First-principles data

## orthorhombic AgAu2Gd2 in Immm, no. 71
DFT-r2SCAN results
cell volume V: 232.5 Å³
number of formula units Z: 2

## monoclinic InMo3N5 in C2/m, no. 12
DFT-r2SCAN results
unit cell volume: 1637 Å³
number of atoms in the cell: 108
volume per atom: 15.16 Å³

## orthorhombic O3PtZn in Cmcm, no. 63
DFT-PBE results
unit-cell volume: 215.2 Å³
number of formula units Z: 4
volume per atom: 10.76 Å³

## monoclinic CoS3TlZr in P21/m, no. 11
DFT-r2SCAN results
unit cell volume: 271.1 Å³
number of atoms in the cell: 12

## orthorhombic B2F7Na in Cmcm, no. 63
DFT-PBE results
unit cell volume: 646.8 Å³
number of atoms in the cell: 40

## orthorhombic BaSm2Te4 in Pnma, no. 62
r2SCAN+rVV10 results
volume of the conventional unit cell (Z = 4): 1023 Å³

## tetragonal Ga3InSb4 in P-4m2, no. 115
DFT-PBEsol results
volume of the unit cell (8 atoms): 240.3 Å³
volume per atom: 30.04 Å³

## zinc-blende CoO in F-43m, no. 216
r2SCAN+U results
unit cell volume: 94.88 Å³
number of atoms in the cell: 8
volume per atom: 11.86 Å³

## fcc Ca in Fm-3m
revPBE results
unit cell volume (4 atoms): 167.8 Å³

## tetragonal GaSbSn2 in I-42d, no. 122
MACE-MPA-0 (machine-learned potential) results
volume of the conventional unit cell: 523.4 Å³
number of formula units Z: 4

## rhombohedral Ga2InO6Sc in R3, no. 146
DFT-PBEsol results
unit cell volume (hexagonal axes): 327.7 Å³
number of formula units Z: 3

## tetragonal CuO in P42/mnm, no. 136
PET-MAD-S 1.6 (machine-learned potential) results
unit-cell volume: 94.13 Å³
number of formula units Z: 4

## hexagonal Bi2Hf6Ni in P-62m, no. 189
DFT-r2SCAN results
volume of the unit cell: 191.9 Å³
number of atoms in the cell: 9

## hexagonal CdS2SeZn2 in P63mc, no. 186
DFT-HSE06 results
conventional cell volume (Z = 2): 273.9 Å³

## tetragonal Au2Ho in I4/mmm, no. 139
MS2 results
volume of the conventional unit cell (6 atoms): 119.1 Å³

## orthorhombic As3Ge3K in Pnma, no. 62
DFT-r2SCAN results
cell volume (28 atoms): 754.0 Å³
volume per atom: 26.93 Å³

## orthorhombic Ag2CuSb in Pmn21, no. 31
PET-OMAD-S (machine-learned potential) results
conventional cell volume: 138.4 Å³
number of formula units Z: 2
volume per atom: 17.30 Å³

## monoclinic Al2NbRhRu2 in P2/m, no. 10
DFT-PBEsol results
cell volume (Z = 1): 84.26 Å³

## trigonal CrN2Zr in P-3m1, no. 164
DFT-PBEsol results
remark: not the ground state
conventional cell volume (4 atoms): 41.61 Å³
volume per atom: 10.40 Å³

## hexagonal AsNiPd in P-62m, no. 189
DFT-r2SCAN results
unit-cell volume: 124.0 Å³
number of formula units Z: 3

## rhombohedral BiCdInSe in R3m, no. 160
DFT-PBEsol results
unit cell volume (hexagonal axes, 12 atoms): 397.0 Å³
volume per atom: 33.09 Å³

## CaCuAs in I41md
DFT-PBEsol results
cell volume V (Z = 4): 236.5 Å³
volume per atom: 19.71 Å³

## D024 HfPd3 in P63/mmc
BEEF-vdW results
unit-cell volume: 262.7 Å³
number of formula units Z: 4

## cubic Cl6K2Mo in Fm-3m, no. 225
DFT-PBEsol results
unit cell volume (Z = 4): 909.7 Å³